DFT results

Calculations on LaLiGeSe4 [P21] with PBEsol yield a volume of 27.3 Å3/atom.
With HSE06 with spin-orbit coupling, we obtain for YSc3Ge2C [I4mm] a HSE06+SOC band gap of 0.00 eV and a signed inversion gap at the HSE06 level (positive if normal, negative if inverted) of -0.52 eV.
With r2SCAN, we obtain for YAgS2 [R3m] a heat of formation of -1.53 eV/atom.
Calculations on the Ba-Pd-Pt compound Ba2PdPt [Pmma] with r2SCAN yield a total magnetic moment per atom of 0.00 μB/atom.